Calculated properties

Formula  Method  Remark  Result
amorphous Ge32Se68  r²SCAN with HSE06's shift  a learned potential made the glass; this method failed a lab check: Tauc gap, between like materials  theoretical E_g (Tauc) 1.360 eV
melt-quenched amorphous SiCaON (26.7 at.% Si, 15.7 at.% Ca, 34.6 at.% O and 23 at.% N)  r²SCAN with HSE06's shift  a learned potential made the glass  theoretical E_g (Tauc) 5.116 eV; n(633 nm) 1.788
melt-quenched amorphous Ge–Si–Te (7 at.% Ge, 31 at.% Si and 62 at.% Te)  r²SCAN with HSE06's shift  a learned potential made the glass; this method failed a lab check: Tauc gap, between like materials  theoretical E_g (Tauc) 1.117 eV
melt-quenched amorphous aluminum sodium silicon oxide (Na/(Al+Na+Si) = 0.26, Si/(Al+Na+Si) = 0.1)  r²SCAN with HSE06's shift  a learned potential made the glass  theoretical E_g (Tauc) 5.362 eV; n(633 nm) 1.585
melt-quenched amorphous SiCaON (22.5 at.% Si, 21.6 at.% Ca, 34.1 at.% O and 21.8 at.% N)  r²SCAN with HSE06's shift  a learned potential made the glass  theoretical E_g (Tauc) 4.718 eV; n(633 nm) 1.836
melt-quenched amorphous silicon boron yttrium oxide (B/(Si+B+Y) = 0.34, Y/(Si+B+Y) = 0.29)  r²SCAN with HSE06's shift  a learned potential made the glass  theoretical E_g (Tauc) 6.54 eV; n(633 nm) 1.665